- PbInTiI6 (space group No. 1): r²SCAN+U+rVV10 volume of the conventional unit cell 357.6 Å³, number of atoms in the cell 9, volume per atom 39.73 Å³